{"compound": "ScInAlN3", "space_group": "Cm", "method": "PET-MAD-S 1.6+D3(BJ) (machine-learned potential)", "unit cell volume [Å³]": 256.7, "number of formula units Z": 4}
{"compound": "GeScBiTe4", "space_group": "I-4m2", "method": "DFT-LDA", "unit cell volume (14 atoms) [Å³]": 415.5}
{"compound": "Sc3Sb2As", "space_group": "#71", "method": "r²SCAN", "unit cell volume [Å³]": 285.1, "number of atoms in the cell": 12, "volume per atom [Å³]": 23.76}
{"compound": "orthorhombic VInO4", "method": "vdW-DF-cx", "unit cell volume (24 atoms) [Å³]": 325.0, "volume per atom [Å³]": 13.54}
{"compound": "NiPtGe", "space_group": "#194", "method": "GGA-PBE", "unit cell volume (Z = 2) [Å³]": 85.83}
{"compound": "IrSrKH6", "space_group": "#216", "method": "r²SCAN", "unit cell volume (Z = 4) [Å³]": 463.7, "volume per atom [Å³]": 12.88}
{"compound": "YMn6Sn3SiGe2", "space_group": "P-6m2", "method": "MACE-MPA-0 (machine-learned potential)", "unit cell volume (Z = 1) [Å³]": 210.5}
{"compound": "HfWO5", "space_group": "C2", "method": "GGA-PBEsol", "unit cell volume [Å³]": 338.5, "number of atoms in the cell": 28, "volume per atom [Å³]": 12.09}
{"compound": "Cs4Ge3I10", "space_group": "I4/mmm", "method": "r2SCAN+rVV10", "unit cell volume (Z = 2) [Å³]": 1456}
{"compound": "CoFe3Mo2", "space_group": "#194", "method": "r²SCAN", "unit cell volume [Å³]": 154.0, "number of formula units Z": 2, "volume per atom [Å³]": 12.83}
{"compound": "OsTaSi", "space_group": "#62", "method": "r²SCAN", "unit cell volume [Å³]": 177.4, "number of atoms in the cell": 12}
{"compound": "bcc Ag", "method": "DFT-LDA", "unit cell volume [Å³]": 32.81, "number of atoms in the cell": 2, "volume per atom [Å³]": 16.41}